Crystal  Space group  System  Functional  Remark  Result
SrIn2Se2S2  #22  bands: hse06, direction: fastest, kelvin: 300, field: 100, length: 50  ensemble Monte Carlo (on r2SCAN's valleys corrected by HSE06)  -  maximum drift velocity of electrons 1.09 10⁷ cm/s; field at which electrons reach 90% of their maximum velocity 63 kV/cm; fall of the electrons' velocity between the field of its maximum and twice that field 8 %; drift velocity of electrons at 100 kV/cm 1.09 10⁷ cm/s; mean energy of electrons at 100 kV/cm 0.189 eV; mean velocity of electrons over their first 50 nm at 100 kV/cm 1.34 10⁷ cm/s
Ba2In2O5  Ima2  -  ensemble Monte Carlo (on r2SCAN's valleys corrected by HSE06)  still rising where the simulation ends  maximum drift velocity of electrons 2.18 10⁷ cm/s
chalcopyrite cadmium germanium phosphide  #122  bands: hse06, direction: fastest, kelvin: 300, field: 100, length: 50, height: 0.08  ensemble Monte Carlo (on r2SCAN's valleys corrected by HSE06, with an input set by hand)  with an input chosen by hand  maximum drift velocity of electrons 0.54 10⁷ cm/s; field at which electrons reach 90% of their maximum velocity 27 kV/cm; fall of the electrons' velocity between the field of its maximum and twice that field 5 %; drift velocity of electrons at 100 kV/cm 0.53 10⁷ cm/s; mean energy of electrons at 100 kV/cm 0.188 eV; mean velocity of electrons over their first 50 nm at 100 kV/cm 0.64 10⁷ cm/s
Ag2BeSiSe4  I-4  bands: hse06, direction: fastest, kelvin: 300, field: 100, length: 50, mass: 0.27, screening: 0.045  ensemble Monte Carlo (on r2SCAN's valleys corrected by HSE06, with an input set by hand)  with an input chosen by hand  maximum drift velocity of electrons 1.37 10⁷ cm/s; field at which electrons reach 90% of their maximum velocity 56 kV/cm; field at the electrons' peak velocity 79 kV/cm; fall of the electrons' velocity between the field of its maximum and twice that field 25 %; drift velocity of electrons at 100 kV/cm 1.30 10⁷ cm/s; mean energy of electrons at 100 kV/cm 0.325 eV
ordered Mg0.5Zn0.5S  #115  bands: hse06, direction: fastest, kelvin: 300, field: 100, length: 50, alpha: 0.42  ensemble Monte Carlo (on r2SCAN's valleys corrected by HSE06, with an input set by hand)  with an input chosen by hand  maximum drift velocity of electrons 1.82 10⁷ cm/s; field at which electrons reach 90% of their maximum velocity 86 kV/cm; field at the electrons' peak velocity 120 kV/cm; fall of the electrons' velocity between the field of its maximum and twice that field 23 %; drift velocity of electrons at 100 kV/cm 1.77 10⁷ cm/s; mean energy of electrons at 100 kV/cm 0.232 eV